Simulation summary

* AlGa₅N₂As₄ (space group P3m1): GGA-PBEsol arithmetic mean of the Voigt and Reuss shear moduli 35.96 GPa, polycrystalline Young's modulus (Hill) 94.24 GPa, second-order elastic constant C11 121.9 GPa, second-order elastic constant C12 67.20 GPa, second-order elastic constant C13 47.36 GPa, second-order elastic constant C33 182.2 GPa
* ZnCu₃ (space group Pmmn): r²SCAN real part of the relative permittivity at 633 nm -20, imaginary permittivity ε″ at 633 nm 7.6
* Al₂Ir₆B (space group Fm-3m): r²SCAN main component V_zz of the EFG tensor at Al 0.00 ×10²¹ V/m², main component V_zz of the EFG tensor at B 0.00 ×10²¹ V/m²
* PdCa₃ (space group Cmcm): r²SCAN elastic constant C11 50.4 GPa, elastic constant C12 22.7 GPa, elastic constant C13 21.2 GPa, elastic constant C22 34.7 GPa, elastic constant C23 14.0 GPa, elastic constant C33 42.0 GPa
* TaAgS₃ (space group Cmcm): HSE06 with spin–orbit coupling intrinsic carrier concentration at 300 K 3.4e+15 cm⁻³, intrinsic carrier concentration at 600 K 5.4e+17 cm⁻³, intrinsic carrier concentration at 900 K 3.9e+18 cm⁻³
* Na₂RbPSe₄ (space group P-42₁c): r2SCAN+rVV10 main component V_zz of the EFG tensor at Rb -2.88 ×10²¹ V/m², EFG asymmetry parameter η at the Rb site 0.00, Rb NQCC (absolute value) 9.28 MHz, highest ν_NQR(Rb) 4.64 MHz, main component V_zz of the EFG tensor at Na -0.94 ×10²¹ V/m², EFG asymmetry parameter η at the Na site 0.21
* HfKCsSe₃ (space group C2/c): HSE theoretical energy band gap 2.6 eV
* Mo₂ScO₆ (space group P2₁/c), (010) surface plane: r²SCAN surface energy σ 1.1 J m⁻²